Computed values

crystal  symmetry  system  method  remark  result  measured
ErAl3(BO3)4  R32  -  r2SCAN  4f levels left out  hydrostatic pressure coefficient of the energy gap 11.5 meV/GPa; calculated band gap volume deformation potential -2.29 eV; calculated dE_g^dir/d ln V -2.28 eV; bulk modulus B 199 GPa  -
CoPt3Ge4  Pm  -  r2SCAN  -  cobalt 3d occupation number per atom 8.0; occupied Co 3d band center relative to the Fermi level -2.10 eV; platinum 5d occupation number per atom 8.9; occupied Pt 5d band center relative to the Fermi level -4.38 eV; germanium 4s occupation number per atom 1.5; occupied Ge 4s band center relative to the Fermi level -9.40 eV  -
SrSnSe₂  Pmc2₁  -  HSE06  -  calculated direct gap E_g^dir 0.78 eV; calculated band gap in the presence of spin-orbit coupling 0.66 eV; calculated E_g^dir (with SOC) 0.75 eV  -
V2AlB6  P6/mmm  wavelength: 633, thickness: 10  PBEsol  -  b* 1; chroma C* 1; solar absorptivity of a planar surface 39 %; luminous transmittance in daylight (10 nm film) 24 %; hyperbolic window width ΔE 0.00 eV; polarised reflectance contrast ΔR at 633 nm 9 points  -
Pt2RhS6  C2/m  -  r2SCAN+rVV10  -  V_zz(Rh) 5.62 ×10²¹ V/m²; EFG asymmetry parameter η at the Rh site 0.57  -
ordered Sr₀.₇₅Ca₀.₂₅O  Pm3̄m  -  Boltzmann equation in r2SCAN  -  r2SCAN average phonon linewidth-to-frequency ratio at 300 K 20.1 %  -
CsAgCo₂Cl₆  C2/c  -  r2SCAN+U+rVV10  -  V_zz(Cs) 4.16 ×10²¹ V/m²; EFG asymmetry parameter η at the Cs site 0.81; Cs NQCC (absolute value) 0.345 MHz; highest Cs NQR frequency 0.069 MHz; V_zz(Ag) -2.80 ×10²¹ V/m²; EFG asymmetry parameter η at the Ag site 0.41  -
Gd₂Co₂Al  Immm  -  r2SCAN  -  Co NQCC (absolute value) 9.54 MHz; highest Co NQR frequency 1.86 MHz; V_zz(Al) 1.58 ×10²¹ V/m²; EFG asymmetry parameter η at the Al site 0.88; Al NQCC (absolute value) 5.62 MHz; highest Al NQR frequency 1.52 MHz  -
CaYIn  P6₃/mmc  -  r2SCAN  -  nearest-neighbour Y–In distance 3.12 Å; closest Ca–Ca contact distance 3.45 Å  -
Li₃RaSb₂  C2/m  -  r2SCAN+rVV10  -  ΔE(VB1–VB2) 0.17 eV  -
beta-digallium triselenide  -  -  HSE06  -  calculated bandgap 2.10 eV  band gap 1.98 eV (β, 300 K, electrical)
La₂GaAlO₆  C2/m  for T = 600 K  r2SCAN  -  lattice heat conductivity 2.9 W/mK; monoisotopic lattice thermal conductivity 2.9 W/mK; lattice thermal conductivity at a grain size of 100 nm 2.7 W/mK; phononic thermal diffusivity 0.85 mm²/s; heat capacity at constant volume (C_v) 3.41 MJ/(m³ K); anharmonic phonon line width in % of frequency (heat-capacity-weighted average) 6.8  -